Simulation summary

With r2SCAN+rVV10, we obtain for rhombohedral InSbTe<sub>2</sub> (R-3m) a volume of the conventional unit cell (hexagonal axes) of 376.0 Å³, a number of formula units Z of 3 and a volume per atom of 31.33 Å³.